Computed values

BaAl₂S₄ in I422
functional: DFT-PBEsol
volume of the unit cell (Z = 2): 347.3 Å³

BaCu₂Sn₂ in C2/m
functional: DFT-PBEsol
unit cell volume: 232.1 Å³
number of atoms in the cell: 10
volume per atom: 23.21 Å³

Ca₄HfO₆ in R-3c
functional: DFT-r2SCAN
unit cell volume (hexagonal axes, Z = 6): 899.6 Å³
volume per atom: 13.63 Å³

MnAl₂ in Fd-3m
functional: DFT-r2SCAN
cell volume: 1416 Å³
number of atoms in the cell: 96
volume per atom: 14.75 Å³